DFT results

When TiB (space group Pnma) is calculated with DFT-PBEsol, the linear CTE α_avg (300 K) is 5.643 10⁻⁶/K, the Grüneisen constant γ at room temperature is 1.292, the isobaric heat capacity Cp at room temperature is 36.02 J/(mol K) and the 298.15 K entropy is 27.46 J/(mol K). Measurements on it find a linear thermal expansion coefficient of 8.6 10⁻⁶/K and a standard entropy of 30 J/(mol K) (298 K). We ran DFT (r2SCAN) on RhIrAl4 intermetallic (space group C2/m, No. 12) and found that its energy above hull (E_hull) is 63 meV atom⁻¹, its cohesion energy is 5.31 eV atom⁻¹, its Fermi-level density of states is 0.19 per eV per atom, its unrenormalized Sommerfeld coefficient γ0 is 2.64 mJ/(mol K²), its crystallographic density Dx is 7.98 g/cc and its heat of formation with spin-orbit effects included is -0.817 eV atom⁻¹. We ran PBEsol+DMFT on Cr2GaC MAX phase (space group P63/mmc) and found that its γel is 10.816 mJ/(mol K²). In experiments on it, the Sommerfeld coefficient is 20.248 mJ/(mol K²) (Cr2AlC type, specific heat). When ordered PdGe0.5Si0.5 (space group P2_1/m, No. 11) is calculated with DFT (r2SCAN), the energy above hull (E_hull) is 48 meV atom⁻¹, the cohesion energy is 4.65 eV atom⁻¹, the Fermi-level density of states is 0.25 per eV per atom, the unrenormalized Sommerfeld coefficient γ0 is 1.20 mJ/(mol K²) and the crystallographic density Dx is 8.42 g/cc. When a-Mo68Ni18P14 is calculated with DFT (r2SCAN) (remark: a learned potential made the glass), the vibrational entropy at room temperature is 3.70 k_B per atom and the ZPE is 36.1 meV atom⁻¹. When Sr8Ag2Au intermetallic (space group C2/m, No. 12) is calculated with DFT (r2SCAN), the energy above hull (E_hull) is 37 meV atom⁻¹, the cohesion energy is 2.37 eV atom⁻¹, the Fermi-level density of states is 0.89 per eV per atom, the unrenormalized Sommerfeld coefficient γ0 is 23.1 mJ/(mol K²), the crystallographic density Dx is 3.76 g/cc and the heat of formation with spin-orbit effects included is -0.235 eV atom⁻¹. When YMo2Fe10 (space group Immm) is calculated with DFT (r2SCAN), the energy above hull (E_hull) is 65 meV atom⁻¹, the cohesion energy is 4.71 eV atom⁻¹, the Fermi-level density of states is 0.58 per eV per atom, the unrenormalized Sommerfeld coefficient γ0 is 17.7 mJ/(mol K²) and the crystallographic density Dx is 7.85 g/cc. As measured, YMo2Fe10 (ThMn12 type, I4/mmm) has a density of 7.9733 g/cm³ (theoretical density from lattice constants). When La3NiAl2O9 (space group P321) is calculated with r²SCAN+U, the energy above hull (E_hull) is 11 meV atom⁻¹, the Fermi-level density of states is 0.018 per eV per atom, the unrenormalized Sommerfeld coefficient γ0 is 0.6 mJ/(mol K²) and the crystallographic density Dx is 6.74 g/cc. We ran DFT (r2SCAN) on Y3VB7 (yttrium vanadium boride) (space group Cmcm, No. 63) and found that its energy above hull (E_hull) is 5 meV atom⁻¹, its cohesion energy is 6.16 eV atom⁻¹, its Fermi-level density of states is 0.27 per eV per atom, its unrenormalized Sommerfeld coefficient γ0 is 7.0 mJ/(mol K²) and its crystallographic density Dx is 5.06 g/cc. When the (110) surface plane of CoCu2Al2 intermetallic (space group I4mm, No. 107) (film 8.4 angstroms in thickness) is calculated with PBEsol+DMFT, the γel is 13.015 mJ/(mol K²). When AgAu4Zn7 (space group P-1) is calculated with DFT (r2SCAN), the energy above hull (E_hull) is 62 meV atom⁻¹, the cohesion energy is 2.37 eV atom⁻¹, the Fermi-level density of states is 0.22 per eV per atom, the unrenormalized Sommerfeld coefficient γ0 is 6.4 mJ/(mol K²), the crystallographic density Dx is 11.54 g/cc and the heat of formation with spin-orbit effects included is -0.139 eV atom⁻¹. We ran PBEsol+DMFT on NbMoN2 (space group P63/mmc) and found that its γel is 2.524 mJ/(mol K²).